DFT results

When a random solid solution of LaV0.75Sc0.25O3 (P21/c, monoclinic) is calculated with r2SCAN+U, the mean nearest neighbour distances (V–O) is 2.02 Å and the mean nearest neighbour distances (Sc–O) is 2.08 Å.
When a random solid solution of Nb0.5Ta0.5Al3 (I4/mmm, tetragonal) is calculated with r2SCAN, the mean nearest neighbour distances (Nb–Al) is 2.82 Å and the mean nearest neighbour distances (Ta–Al) is 2.82 Å.
We ran r2SCAN on a random solid solution of Zn0.75Cd0.25TiO3 (R-3, rhombohedral) and found that its mean nearest neighbour distances (Zn–O) is 2.14 Å and its mean nearest neighbour distances (Cd–O) is 2.27 Å.
When a random solid solution of BaAgPSb (Sb fraction 0.267) (P63/mmc, hexagonal) is calculated with r2SCAN+rVV10, the mean nearest neighbour distances (Ag–P) is 2.60 Å and the mean nearest neighbour distances (Ag–Sb) is 2.78 Å.